With HSE06 hybrid DFT, we obtain for NaBaClF2 (P4mm) a theoretical band gap of 7.0 eV.
With HSE06 hybrid DFT, we obtain for AgCdRhCl6 (P-31c) a theoretical band gap of 2.9 eV.
Calculations on Sr2Au4SnGe3 (P-4m2) with HSE06 hybrid DFT yield a theoretical band gap of 0.0 eV.
Calculations on Ba11InSb2As7 (Iba2) with HSE06 hybrid DFT yield a theoretical band gap of 1.5 eV.
Calculations on Er2CuGe4O12 (P-1) with r²SCAN+U (remark: 4f levels left out) yield a theoretical band gap of 2.6 eV.
Calculations on KAgGaBO4 (I-4) with HSE06 hybrid DFT yield a theoretical band gap of 3.3 eV.
Calculations on Sb2Te3 (P-3m1) with DFT-LDA yield a theoretical band gap of 0.2 eV. In the lab, Sb2Te3 (rhombohedral, R-3m) shows a band gap of 0.3 eV.
Calculations on Li6RuN4 (P42/nmc) with HSE06 hybrid DFT yield a theoretical band gap of 1.5 eV.
Calculations on diiron silicide (P-3m1) with DFT-LDA yield a theoretical band gap of 0.0 eV.
With DFT (PBEsol), we obtain for CsYHgSe3 (Cmcm) a theoretical band gap of 1.4 eV. Measurements on CsYHgSe3 (Cmcm) find a band gap of 2.54 eV (orthorhombic, single crystal, (001) face, measured on (001) crystal face).
Calculations on dithionitronium hexafluoroarsenate (C2/m) with r²SCAN+rVV10 yield a theoretical band gap of 2.6 eV.
With r2SCAN meta-GGA, we obtain for Ti3Fe5P4 (Pm) a theoretical band gap of 0.0 eV.
Calculations on SrSi(BO3)2 (R-3) with HSE06 hybrid DFT yield a theoretical band gap of 7.5 eV.
With HSE06 hybrid DFT, we obtain for Na2SrV2O7 (R32) a theoretical band gap of 5.2 eV.
With r2SCAN meta-GGA, we obtain for Fe8Al3 (R-3m) a theoretical band gap of 0.0 eV.
Calculations on WV3C4 (Pmm2) (on the lattice of WMo3C4) with HISS yield a theoretical band gap of 0.0 eV.